Ba6IrN (barium iridium nitride) (space group C2/m) was studied in r2SCAN+rVV10, where its cohesive energy equals 3.49 eV atom⁻¹, its calculated density equals 4.89 g/cc and its E_form (SOC) equals -0.258 eV atom⁻¹.
Within DFT-r2SCAN, Ra2EuBiO6 (radium europium bismuth oxide) (space group R-3) is found to have a cohesive energy of 4.86 eV atom⁻¹, a calculated density of 8.98 g/cc and an E_form (SOC) of -2.380 eV atom⁻¹.
Within DFT-r2SCAN, Ti2VSe4 (space group Cm) is found to have a cohesive energy of 4.71 eV atom⁻¹ and a calculated density of 5.46 g/cc.
Within AFQMC, alpha-rubidium azide is found to have a cohesive energy of 3.928 eV atom⁻¹.
Within r2SCAN+rVV10, Br4I3Nb3Se (space group P3m1) is found to have a cohesive energy of 4.00 eV atom⁻¹, a calculated density of 5.64 g/cc and an E_form (SOC) of -0.963 eV atom⁻¹.
Within r2SCAN+rVV10, K2YNpTe4 (potassium yttrium neptunium telluride) (space group P2/m) is found to have a cohesive energy of 4.19 eV atom⁻¹, a calculated density of 5.29 g/cc and an E_form (SOC) of -1.513 eV atom⁻¹.
Within DFT-r2SCAN, CeAu2Si2 (cerium gold silicide) (space group I4/mmm) is found to have a cohesive energy of 4.67 eV atom⁻¹, a calculated density of 10.25 g/cc and an E_form (SOC) of -0.656 eV atom⁻¹.
Within r2SCAN+rVV10, Rb2CeUTe4 (rubidium cerium uranium telluride) (space group P2/m) is found to have a cohesive energy of 4.20 eV atom⁻¹ and a calculated density of 5.58 g/cc.
Within DFT-r2SCAN, V3Cr3Ga2 (space group Pmm2) is found to have a cohesive energy of 3.87 eV atom⁻¹ and a calculated density of 6.90 g/cc.
Within r2SCAN+rVV10, N2PSr6 (space group R-3) is found to have a cohesive energy of 3.48 eV atom⁻¹ and a calculated density of 3.31 g/cc.
AcPtPuO6 (space group P-31c) was studied in DFT-r2SCAN, where its cohesive energy equals 5.72 eV atom⁻¹, its calculated density equals 9.09 g/cc and its E_form (SOC) equals -2.494 eV atom⁻¹.
Within DFT-r2SCAN, silver neptunyl(V) selenite (space group P-1) is found to have a cohesive energy of 4.82 eV atom⁻¹, a calculated density of 7.04 g/cc and an E_form (SOC) of -1.834 eV atom⁻¹.
Within AFQMC, AsClSe (space group P2_1/m) is found to have a cohesive energy of 2.708 eV atom⁻¹.
SrCa3 (space group Imm2) was studied in DFT-r2SCAN, where its cohesive energy equals 2.00 eV atom⁻¹ and its calculated density equals 1.85 g/cc.
Within DFT-r2SCAN, intermetallic Ba2Sr8Zn (space group C2/m) is found to have a cohesive energy of 1.77 eV atom⁻¹ and a calculated density of 2.93 g/cc.
BCuSSe (space group Cc) was studied in AFQMC, where its cohesive energy equals 4.183 eV atom⁻¹.
Within DFT-r2SCAN, intermetallic MgNiPd6 (space group P4/mmm) is found to have a cohesive energy of 4.08 eV atom⁻¹ and a calculated density of 10.25 g/cc.
intermetallic BaSrAg (space group C2/m) was studied in DFT-r2SCAN, where its cohesive energy equals 2.41 eV atom⁻¹ and its calculated density equals 4.26 g/cc.
Within r2SCAN+rVV10, Ba5OP2 (space group Pnma) is found to have a cohesive energy of 4.08 eV atom⁻¹ and a calculated density of 4.25 g/cc.